DFT results

RbK3Br4 (Pm-3m, no. 221) was studied in PBEsol, where its bulk modulus equals 15 GPa.

Within r2SCAN, HfZrNiP (P2_1/m, no. 11) is found to have a net magnetic moment of 0.00 μB/atom.